DFT results

At the DFT (r2SCAN) level, intermetallic LiPuIr (P4/nmm) shows an E above hull of 0.0 meV/atom, an atomization energy per atom of 4.47 eV atom⁻¹, a DOS(E_F) of 0.82 per eV per atom, a γ_bare of 5.82 mJ/(mol K²), a ρ of 12.84 g/cm³ and a formation energy with SOC of -0.504 eV atom⁻¹.

At the r²SCAN+U+rVV10 level, Rb₃Mn₂Cl₈ (rubidium manganese chloride) (C2/m) shows an E above hull of 93 meV/atom, a DOS(E_F) of 0.30 per eV per atom, a γ_bare of 9.4 mJ/(mol K²) and a ρ of 2.79 g/cm³.

According to DFT (r2SCAN), Li3Pu3SnS8 (R-3m) has an E above hull of 37 meV/atom, an atomization energy per atom of 4.38 eV atom⁻¹, a DOS(E_F) of 0.22 per eV per atom, a γ_bare of 7.7 mJ/(mol K²), a ρ of 5.58 g/cm³ and a formation energy with SOC of -1.606 eV atom⁻¹.

At the DFT (r2SCAN) level, Au₅Ge₂ (gold germanide) (C2/c) shows an E above hull of 82 meV/atom, an atomization energy per atom of 3.47 eV atom⁻¹, a DOS(E_F) of 0.35 per eV per atom, a γ_bare of 5.81 mJ/(mol K²), a ρ of 14.1 g/cm³ and a formation energy with SOC of 0.081 eV atom⁻¹.

According to DFT (r2SCAN), intermetallic Sc₆Hf₂Zr (P-6m2) has an E above hull of 46 meV/atom, an atomization energy per atom of 4.69 eV atom⁻¹, a DOS(E_F) of 0.95 per eV per atom, a γ_bare of 20.25 mJ/(mol K²), a ρ of 5.48 g/cm³ and a formation energy with SOC of 0.037 eV atom⁻¹.

At the DFT (r2SCAN) level, Sc3As2S (P-3m1) shows an E above hull of 12 meV/atom, an atomization energy per atom of 5.25 eV atom⁻¹, a DOS(E_F) of 0.29 per eV per atom, a γ_bare of 4.14 mJ/(mol K²) and a ρ of 4.47 g/cm³.

According to DFT (r2SCAN), intermetallic TiTa₅W₆ (Immm) has an E above hull of 42 meV/atom, an atomization energy per atom of 7.75 eV atom⁻¹, a DOS(E_F) of 0.89 per eV per atom, a γ_bare of 25.2 mJ/(mol K²), a ρ of 17.07 g/cm³ and a formation energy with SOC of -0.054 eV atom⁻¹.

According to r²SCAN+rVV10, La₂NiSb (lanthanum nickel antimonide) (Pnma) has an E above hull of 0.0 meV/atom, an atomization energy per atom of 4.95 eV atom⁻¹, a DOS(E_F) of 0.29 per eV per atom, a γ_bare of 2.72 mJ/(mol K²), a ρ of 6.90 g/cm³ and a formation energy with SOC of -0.915 eV atom⁻¹.

At the DFT (r2SCAN) level, YPdSn (Pnma) shows an E above hull of 0.0 meV/atom, an atomization energy per atom of 4.82 eV atom⁻¹, a DOS(E_F) of 0.43 per eV per atom, a γ_bare of 3.06 mJ/(mol K²), a ρ of 7.88 g/cm³ and a formation energy with SOC of -0.988 eV atom⁻¹.

According to r²SCAN+rVV10, TiV₂Te₆ (titanium vanadium telluride) (P-1) has an E above hull of 69 meV/atom, an atomization energy per atom of 3.88 eV atom⁻¹, a DOS(E_F) of 0.32 per eV per atom, a γ_bare of 6.75 mJ/(mol K²), a ρ of 6.23 g/cm³ and a formation energy with SOC of -0.570 eV atom⁻¹.

At the DFT (r2SCAN) level, intermetallic Y₄Co₄Ga (C2/m) shows an E above hull of 56 meV/atom, an atomization energy per atom of 4.47 eV atom⁻¹, a DOS(E_F) of 0.60 per eV per atom, a γ_bare of 12.78 mJ/(mol K²) and a ρ of 6.21 g/cm³.

At the DFT (r2SCAN) level, intermetallic BaPdSn (P2₁3) shows an E above hull of 17 meV/atom, an atomization energy per atom of 3.95 eV atom⁻¹, a DOS(E_F) of 0.22 per eV per atom, a γ_bare of 1.56 mJ/(mol K²), a ρ of 6.57 g/cm³ and a formation energy with SOC of -0.812 eV atom⁻¹.